{"formula": "Sc2FeC2", "sg": "Pnma", "xc": "r2SCAN meta-GGA", "average volume of scandium atoms by Bader partitioning [Å³]": 10.5, "average volume of iron atoms by Bader partitioning [Å³]": 14.8, "average volume of carbon atoms by Bader partitioning [Å³]": 14.4}
{"formula": "Pd5Pt5Al2", "sg": "C2/m", "xc": "r2SCAN meta-GGA", "average volume of palladium atoms by Bader partitioning [Å³]": 15.2, "average volume of platinum atoms by Bader partitioning [Å³]": 18.2, "average volume of aluminum atoms by Bader partitioning [Å³]": 5.2}
{"formula": "Rb2NaTlBr4", "sg": "P2/m", "xc": "r2SCAN+rVV10", "average volume of rubidium atoms by Bader partitioning [Å³]": 29.0, "average volume of sodium atoms by Bader partitioning [Å³]": 10.8, "average volume of thallium atoms by Bader partitioning [Å³]": 32.5, "average volume of bromine atoms by Bader partitioning [Å³]": 45.3}
{"formula": "YTeSe", "sg": "Immm", "xc": "r2SCAN+rVV10", "average volume of yttrium atoms by Bader partitioning [Å³]": 15.6, "average volume of tellurium atoms by Bader partitioning [Å³]": 35.3, "average volume of selenium atoms by Bader partitioning [Å³]": 31.9}
{"formula": "Nb5RuIr4", "sg": "P4/mmm", "xc": "r2SCAN meta-GGA", "average volume of niobium atoms by Bader partitioning [Å³]": 12.8, "average volume of ruthenium atoms by Bader partitioning [Å³]": 17.5, "average volume of iridium atoms by Bader partitioning [Å³]": 19.2}
{"formula": "SrAg2In2", "sg": "Pnma", "xc": "r2SCAN meta-GGA", "average volume of strontium atoms by Bader partitioning [Å³]": 20.9, "average volume of silver atoms by Bader partitioning [Å³]": 26.3, "average volume of indium atoms by Bader partitioning [Å³]": 26.3}
{"formula": "Mn2Co5GeB2", "sg": "P4/mbm", "xc": "r2SCAN meta-GGA", "average volume of manganese atoms by Bader partitioning [Å³]": 10.1, "average volume of cobalt atoms by Bader partitioning [Å³]": 10.7, "average volume of germanium atoms by Bader partitioning [Å³]": 12.7, "average volume of boron atoms by Bader partitioning [Å³]": 7.5}
{"formula": "Y2Si3O3N4", "sg": "P-421m", "xc": "r2SCAN meta-GGA", "average volume of yttrium atoms by Bader partitioning [Å³]": 12.9, "average volume of silicon atoms by Bader partitioning [Å³]": 3.0, "average volume of oxygen atoms by Bader partitioning [Å³]": 13.6, "average volume of nitrogen atoms by Bader partitioning [Å³]": 16.4}